Formula  Symmetry  Functional  Remark  Result
rutile IrO2  -  HSEsol  -  total spin moment per formula unit 0.92 μB
WMo2ReS8  P3m1  PBE+D3(BJ)  -  magnetic moment 0.32 μB per formula unit
B6Np  P4/mmm  PBEsol+SOC  -  net moment 0.00 μB/formula unit
N5Nb2SrTi  P4/nbm  r2SCAN  -  total magnetic moment 0.00 μB per formula unit
BiMgCdInO6  R3  r2SCAN  -  magnetic moment 0.00 μB per formula unit
Zr2HI3Br3  Amm2  optB86b-vdW  -  total moment μ_tot 0.00 μB per formula unit
InNaTe2  R-3m  PBE  -  net magnetic moment 0.00 μB per formula unit
12R-BaCrO3  R-3m  r2SCAN  -  magnetic moment 0.5 μB/formula unit
CoPt5  C2/m  r2SCAN  -  total spin moment 3.75 μB per formula unit
Cl9K7Rb2  Amm2  r2SCAN+rVV10  -  total spin moment 0.00 μB/formula unit
FeLa2RhSi2  P-4m2  r2SCAN  -  total magnetic moment per formula unit 0.00 μB
MoSe6VW  P3m1  LDA  -  total spin moment 0.00 μB/formula unit
Ba3NiScSiO4  P4/nmm  r2SCAN+rVV10  -  net magnetic moment 0.00 μB per formula unit
N8Nb4Ta3  P-6m2  r2SCAN  -  total moment μ_tot 0.00 μB per formula unit
Al2GdPd5  I4/mmm  r2SCAN  the magnetic order is undecided  magnetic moment per formula unit 0.00 μB
InO4Ru  P2/c  r2SCAN  -  magnetic moment 0.00 μB per formula unit